Computed values

1. trigonal InGaPAs (space group P3m1, #156): DFT-PBEsol lowest optical phonon at the zone centre (negative if imaginary) 33.28 cm⁻¹
2. monoclinic Cu2MnSnSSe3 (space group Cm, #8): SevenNet-0 (machine-learned potential) lowest optical phonon at the zone centre (negative if imaginary) 53.57 cm⁻¹
3. V5Ni (space group P2/m), +0.5% biaxial strain in the (001) plane: DFT-r2SCAN lowest optical phonon at the zone centre (negative if imaginary) 142.5 cm⁻¹
4. rhombohedral Y2SH4 (space group R-3m, #166): vdW-DF-cx lowest optical phonon at the zone centre (negative if imaginary) 117.2 cm⁻¹
5. rhombohedral Pb2Sn2S3Se (space group R-3m, #166), -3% uniaxial strain along [0001]: DFT-PBEsol lowest optical phonon at the zone centre (negative if imaginary) 34.97 cm⁻¹
6. orthorhombic Mg2CdO3 (space group Pmmm, #47): DFT-PBEsol lowest optical phonon at the zone centre (negative if imaginary) 108.0 cm⁻¹, mean lattice thermal conductivity at 300 K 5.133 W/(m K), mean lattice thermal conductivity at 300 K with a single isotope of each element 5.182 W/(m K)
7. InGa2AlSb4 (space group P-42m): SevenNet-l3i5 (machine-learned potential) lowest optical phonon at the zone centre (negative if imaginary) 46.83 cm⁻¹
8. 27R-silicon carbide: MACE-MPA-0 (machine-learned potential) lowest optical phonon at the zone centre (negative if imaginary) 93.07 cm⁻¹
9. cubic nickel disilicide (space group Fm-3m, #225), +1.2% biaxial strain in the (111) plane: DFT-PBEsol lowest optical phonon at the zone centre (negative if imaginary) 294.7 cm⁻¹, resistivity from phonons at 300 K (in the basal plane) 10.93 μΩ cm, resistivity from phonons at 300 K (along c) 11.58 μΩ cm, electron-phonon coupling constant λ 0.280, electrons' mean free path at 300 K 12.93 nm; vs observed: unstrained NiSi2 (Fm-3m): resistivity 50 μΩ cm (approximate), resistivity 50 μΩ cm (approximate value, silicide formed at 750 C)
10. orthorhombic Cs2PdSe2 (space group Immm, #71), on the lattice of Cs2PdS2: r²SCAN+D3(BJ)-ATM lowest optical phonon at the zone centre (negative if imaginary) 35.41 cm⁻¹, mean electronic relative permittivity 6.137, long-wavelength refractive index (mean over directions) 2.477
11. orthorhombic Sc3GeSe2 (space group Immm, #71), -1.5% uniaxial strain along [100]: DFT-PBEsol lowest optical phonon at the zone centre (negative if imaginary) 102.4 cm⁻¹
12. tetragonal BaFe2PAs (space group I4mm, #107), -0.75% uniaxial strain along [100]: DFT-PBEsol lowest optical phonon at the zone centre (negative if imaginary) 101.0 cm⁻¹
13. trigonal CaInVF6 (space group P312, #149), -2.25% uniaxial strain along [0001]: PET-OMat-S (machine-learned potential) lowest optical phonon at the zone centre (negative if imaginary) 59.53 cm⁻¹
14. rhombohedral LuScO2 (space group R-3m, #166): DFT-r2SCAN lowest optical phonon at the zone centre (negative if imaginary) 131.1 cm⁻¹
15. hexagonal ZrNi2Zn3 (space group P6/mmm, #191): DFT-r2SCAN (remark: doubtful: two programs disagree under PBEsol) lowest optical phonon at the zone centre (negative if imaginary) 50.00 cm⁻¹
16. orthorhombic CsRbLi4BiSb (space group Pmm2, #25): DFT-r2SCAN lowest optical phonon at the zone centre (negative if imaginary) 36.60 cm⁻¹
17. monoclinic Sn3S2Se4 (space group Cm, #8), +0.5% biaxial strain in the (001) plane: r²SCAN+D3(BJ) lowest optical phonon at the zone centre (negative if imaginary) 53.83 cm⁻¹
18. trigonal CaMn2P2 (space group P-3m1, #164), -1.5% uniaxial strain along [0001]: DFT-r2SCAN lowest optical phonon at the zone centre (negative if imaginary) 134.3 cm⁻¹
19. tetragonal CaMo2O4 (space group I41/amd, #141), +3.6% uniaxial strain along [100], other dimensions held: DFT-r2SCAN lowest optical phonon at the zone centre (negative if imaginary) -152.4 cm⁻¹
20. HfWSi2C4 (space group P3m1): PET-OMAD-S (machine-learned potential) lowest optical phonon at the zone centre (negative if imaginary) 63.35 cm⁻¹
21. HfNbZn2 (space group Fm-3m): DFT (LDA) lowest optical phonon at the zone centre (negative if imaginary) 149.1 cm⁻¹
22. Mn3Ru4Zn (space group R-3m): PET-OMat-S (machine-learned potential) lowest optical phonon at the zone centre (negative if imaginary) 111.6 cm⁻¹
23. tetragonal V3Al (space group P4/mmm, #123): WC lowest optical phonon at the zone centre (negative if imaginary) 182.2 cm⁻¹
24. cubic Cs2NaAlH6 (space group Fm-3m, #225): DFT (LDA) lowest optical phonon at the zone centre (negative if imaginary) 85.26 cm⁻¹, mean electronic relative permittivity 4.066, long-wavelength refractive index (mean over directions) 2.017, birefringence (extraordinary less ordinary index) 0.000